Simulation summary

Q: What does r2SCAN give for NaLi2Au [Fm-3m, no. 225]?
A: The volume of the unit cell (16 atoms) is 284.3 Å³.

Q: What does PBEsol give for PtPdTe2Se2 [Pm, no. 6]?
A: The volume of the unit cell (Z = 1) is 129.8 Å³.